{"formula": "La5CuAg4", "sg": "P4/mmm", "xc": "r2SCAN meta-GGA", "worst-axis resistivity scaling figure of merit ρ0 × λ [×10⁻¹⁶ Ω m²]": 19.9}
{"formula": "BaAg2Al2", "sg": "I4/mmm", "xc": "r2SCAN meta-GGA", "worst-axis resistivity scaling figure of merit ρ0 × λ [×10⁻¹⁶ Ω m²]": 26.0}
{"formula": "Ti2Mn2C3", "sg": "C2/m", "xc": "r2SCAN meta-GGA", "worst-axis resistivity scaling figure of merit ρ0 × λ [×10⁻¹⁶ Ω m²]": 279}
{"formula": "CaLa2Pd4Al3", "sg": "P-4m2", "xc": "r2SCAN meta-GGA", "worst-axis resistivity scaling figure of merit ρ0 × λ [×10⁻¹⁶ Ω m²]": 39.0}
{"formula": "Mg5Ag2Ga5", "sg": "C2/m", "xc": "r2SCAN meta-GGA", "worst-axis resistivity scaling figure of merit ρ0 × λ [×10⁻¹⁶ Ω m²]": 15.4}
{"formula": "Pd3InP", "sg": "P1", "xc": "r2SCAN meta-GGA", "worst-axis resistivity scaling figure of merit ρ0 × λ [×10⁻¹⁶ Ω m²]": 35.1}
{"formula": "YHf2Co2", "sg": "I4/mmm", "xc": "r2SCAN meta-GGA", "worst-axis resistivity scaling figure of merit ρ0 × λ [×10⁻¹⁶ Ω m²]": 17.8}
{"formula": "Mn3Co5", "sg": "Cmmm", "xc": "r2SCAN meta-GGA", "worst-axis resistivity scaling figure of merit ρ0 × λ [×10⁻¹⁶ Ω m²]": 15.8, "current spin polarisation P [%]": 87}
{"formula": "Pd4Au4In", "sg": "I4/mmm", "xc": "r2SCAN meta-GGA", "worst-axis resistivity scaling figure of merit ρ0 × λ [×10⁻¹⁶ Ω m²]": 10.4}
{"formula": "Sc4Ag3In2", "sg": "C2/m", "xc": "r2SCAN meta-GGA", "worst-axis resistivity scaling figure of merit ρ0 × λ [×10⁻¹⁶ Ω m²]": 28.7}
{"formula": "TaNi4B2", "sg": "Cmmm", "xc": "r2SCAN meta-GGA", "worst-axis resistivity scaling figure of merit ρ0 × λ [×10⁻¹⁶ Ω m²]": 8.85, "current spin polarisation P [%]": 5}
{"formula": "NiPt", "sg": "P-1", "xc": "r2SCAN meta-GGA", "worst-axis resistivity scaling figure of merit ρ0 × λ [×10⁻¹⁶ Ω m²]": 12.4, "current spin polarisation P [%]": 44}